Calculated properties

Formula; Symmetry; Method; Remark; Result
ScVCO2; P3m1; r2SCAN+rVV10; -; net moment 0.00 μB/formula unit
Mn5Ga6; C2/m; r2SCAN meta-GGA; -; magnetic moment 0.00 μB/formula unit
Na3H2; Pm-3m; r2SCAN meta-GGA; -; magnetic moment 0.98 μB per formula unit
NiFe3O6; Cmmm; AM05; another spin order may be lower; net magnetic moment 4.29 μB per formula unit
ScFe; R-3m; r2SCAN meta-GGA; -; total spin moment 1.65 μB/formula unit
La4Fe3O10; I4/mmm; r2SCAN meta-GGA; "doubtful; another spin order may be lower"; magnetic moment 11.10 μB/formula unit
Bi31TcAs16S32; Pm; r2SCAN+rVV10; the magnetic order is undecided; magnetic moment 2.00 μB/formula unit
Ag2Mn3BiO8; R-3m; r2SCAN meta-GGA; another spin order may be lower; magnetic moment per formula unit 10.00 μB